* Y4SiGe3 (Cm): PET-OMat-S (machine-learned potential) conventional cell volume 361.8 Å³, number of formula units Z 2
* Sc3Pt2Ga (Immm): SOGGA conventional cell volume (Z = 2) 217.9 Å³, volume per atom 18.16 Å³
* rhombohedral cadmium uranate (CdUO4) (R-3m, No. 166): HSE06 cell volume (hexagonal axes) 224.5 Å³, number of atoms in the cell 18, volume per atom 12.47 Å³
* orthorhombic Ca6As2ICl2Br3 (Pmm2, No. 25): GGA-PBEsol unit cell volume 401.5 Å³, number of formula units Z 1
* fcc iridium: optB88-vdW unit cell volume (4 atoms) 58.52 Å³
* monoclinic V5O12 (C2, No. 5): r²SCAN+U unit cell volume 391.0 Å³, number of formula units Z 2
* cuprite cuprous oxide: GGA-PBEsol cell volume V 76.97 Å³, number of atoms in the cell 6
* rhombohedral Pr2TiAlO6 (R-3, No. 148): GGA-PBE cell volume V (hexagonal axes) 345.5 Å³, number of formula units Z 3
* trigonal B2NP (P3m1, No. 156): GGA-PBEsol conventional cell volume 34.77 Å³, number of formula units Z 1
* orthorhombic Hf2ZrSnO8 (Pmm2, No. 25): MACE-MPA-0 (machine-learned potential) cell volume 138.0 Å³, number of formula units Z 1, volume per atom 11.50 Å³
* orthorhombic Cd2Zn2SSe3 (Amm2, No. 38): PET-MAD-S 1.6 (machine-learned potential) conventional cell volume 396.1 Å³, number of atoms in the cell 16, volume per atom 24.76 Å³
* tetragonal Ba5MgIn4 (P4/mmm, No. 123): r²SCAN volume of the unit cell 394.2 Å³, number of atoms in the cell 10, volume per atom 39.42 Å³
* orthorhombic SrCu2TiS4 (Ama2, No. 40): r²SCAN+rVV10 unit cell volume 665.9 Å³, number of formula units Z 4, volume per atom 20.81 Å³
* ThMg26B54 (P6/mmm): r²SCAN volume of the conventional unit cell (81 atoms) 790.6 Å³, volume per atom 9.760 Å³
* rhombohedral Bi3AlO6 (R3, No. 146): MACE-MPA-0 (machine-learned potential) conventional cell volume (hexagonal axes) 441.3 Å³, number of atoms in the cell 30, volume per atom 14.71 Å³
* Pt2PdAu3 (P-3m1): EAM (force field) volume of the unit cell (12 atoms) 191.1 Å³